Calculated properties

AuSn4Sb2 (C2/m) by r²SCAN+rVV10 -> 5d orbital population per Au atom (occupied states) 9.6, E_F-referenced center of mass of the occupied Au 5d partial DOS -5.19 eV, 5s orbital population per Sn atom (occupied states) 1.6, E_F-referenced center of mass of the occupied Sn 5s partial DOS -7.04 eV, 5p orbital population per Sn atom (occupied states) 2.4, E_F-referenced center of mass of the occupied Sn 5p partial DOS -3.25 eV
Ni14IrZn (Amm2) by r2SCAN -> 3d orbital population per Ni atom (occupied states) 8.8, E_F-referenced center of mass of the occupied Ni 3d partial DOS -2.25 eV, 5d orbital population per Ir atom (occupied states) 8.2, E_F-referenced center of mass of the occupied Ir 5d partial DOS -3.54 eV, 3d orbital population per Zn atom (occupied states) 9.9, E_F-referenced center of mass of the occupied Zn 3d partial DOS -7.52 eV
Cu4Ca3Ra2Tl2O12 (I4/mmm) by r²SCAN+U -> 2p orbital population per O atom (occupied states) 5.1, centre of gravity of the occupied O 2p states with respect to the top of the valence band -2.97 eV
BaPtSb2 (Cmcm) by r²SCAN+rVV10 -> 5p orbital population per Sb atom (occupied states) 3.7, E_F-referenced center of mass of the occupied Sb 5p partial DOS -3.24 eV
PSe (P2_1/c) by r²SCAN+rVV10 -> 3p orbital population per P atom (occupied states) 3.1, 4p orbital population per Se atom (occupied states) 4.2, centre of gravity of the occupied Se 4p states with respect to the top of the valence band -2.58 eV
CoNiAc2O6 (R-3) by r²SCAN+U -> 3d orbital population per Ni atom (occupied states) 8.1, centre of gravity of the occupied Ni 3d states with respect to the top of the valence band -3.40 eV, 3d orbital population per Co atom (occupied states) 6.9, centre of gravity of the occupied Co 3d states with respect to the top of the valence band -3.95 eV, 6d orbital population per Ac atom (occupied states) 1.0, centre of gravity of the occupied Ac 6d states with respect to the top of the valence band -3.11 eV
LaYFe2Ge4 (Pm) by r2SCAN -> 3d orbital population per Fe atom (occupied states) 6.9, E_F-referenced center of mass of the occupied Fe 3d partial DOS -2.25 eV, 4s orbital population per Ge atom (occupied states) 1.4, E_F-referenced center of mass of the occupied Ge 4s partial DOS -9.01 eV, 4p orbital population per Ge atom (occupied states) 2.9, E_F-referenced center of mass of the occupied Ge 4p partial DOS -3.24 eV
GaZnSr (C2/m) by r2SCAN -> 3d orbital population per Zn atom (occupied states) 10, E_F-referenced center of mass of the occupied Zn 3d partial DOS -7.23 eV, 4s orbital population per Ga atom (occupied states) 1.5, E_F-referenced center of mass of the occupied Ga 4s partial DOS -6.02 eV, 4p orbital population per Ga atom (occupied states) 3.1, E_F-referenced center of mass of the occupied Ga 4p partial DOS -1.87 eV